Simulation summary

compound & space group & system & theory & remark & result \\
\hline
NiRuIr₂ & #123 & - & DFT (r2SCAN) & - & field gradient Vzz (Ni) 1.50 ×10²¹ V/m²; field gradient's asymmetry (Ni) 0.00; quadrupole coupling size (Ni) 5.87 MHz; highest NQR line (Ni) 2.93 MHz; field gradient Vzz (Ru) -1.41 ×10²¹ V/m²; field gradient's asymmetry (Ru) 0.00 \\
C₃H₁₀Cl₂N₂O₄ & #2 & - & r2SCAN+rVV10 & - & electrons per atom (filled shells, N 2p) 3.3; band centre from the valence band top (filled shells, N 2p) -4.74 eV; electrons per atom (filled shells, Cl 3p) 3.2; band centre from the valence band top (filled shells, Cl 3p) -3.10 eV \\
CaPdNiP2 & - & (100) film, about 8 Å thick, with Sr for the outermost Ca & DFT (r2SCAN) & - & work function 3.4 eV \\
Zn₅Te₄S & #44 & point defect Teᵢ & r2SCAN+rVV10 with HSE06 band edges & - & transition level above valence band (+1/0) 0.06 eV; transition level below conduction band (+1/0) 1.90 eV \\
TaPtSe₄ & #164 & ordering with P3̄m1 symmetry, 50% of pairs unlike & rev-vdW-DF2 & doubtful: the cell's symmetry or starting geometry may have kept it from a lower structure & density of states within about 0.4 eV of the Fermi level 0.471 states/eV per atom; energy relative to the P-3m1 order with 0% unlike pairs 65.42 meV/atom \\
Rb₂ZrIBr₅ & #107 & - & r2SCAN+rVV10 & - & volume 35 Å³/atom \\
Tb₅Pd₂In₄ & #55 & - & DFT (r2SCAN) & - & electrons per atom (filled shells, Tb 5d) 2.1; band centre from the Fermi level (filled shells, Tb 5d) -2.17 eV; electrons per atom (filled shells, Pd 4d) 9.2; band centre from the Fermi level (filled shells, Pd 4d) -3.66 eV; electrons per atom (filled shells, In 5s) 1.1; band centre from the Fermi level (filled shells, In 5s) -5.75 eV \\
Ca2ZnGa & Amm2 & - & DFT (r2SCAN) & - & plasma frequency 3.81 eV; rms Fermi velocity 4.96 ×10⁵ m/s; resistivity times mean free path 18.4 ×10⁻¹⁶ Ω m²; lowest plasma frequency 2.47 eV; highest plasma frequency 5.13 eV; resistivity times mean free path along best axis 11.4 ×10⁻¹⁶ Ω m² \\
LiMoSb₂O₈ & #65 & - & r2SCAN+U & - & distance to the next valence band of its spin 1.44 eV \\
BaSr₅O₆ & #12 & at T = 300 K & DFT (r2SCAN) & - & lattice thermal conductivity within one 100 nm grain (a) 3.0 W/(m K); lattice thermal conductivity within one 100 nm grain (b) 2.7 W/(m K); lattice thermal conductivity within one 100 nm grain (c) 3.0 W/(m K) \\
NaInCl₄ (sodium tetrachloroindate) & #13 & carriers: electrons & full matrix elements in PBEsol, on HSE06's bands & - & electron mobility from full matrix elements 23 cm²/(V s) \\
SnGe₂SiO₈ & #10 & - & DFT (PBEsol) & - & static dielectric constant 13 \\